Calculated properties

With r²SCAN, we obtain for a (01-12) slab of DyPaO4 (R-3m) a surface energy per unit area of 0.92 J m-2.
With r²SCAN, we obtain for the (100) surface of Ho2Pd2Pb (P4/mbm) a surface energy per unit area of 1.25 J m-2.
Calculations on the (010) surface of MoFe7As16 (P2/m) with r²SCAN yield a surface energy per unit area of 1.24 J m-2.
Calculations on a (11-20) slab of Co3Ag3Cu (R3m) (film thickness 6.7 Å) with GGA-PBEsol yield a surface energy per unit area of 1.49 J m-2.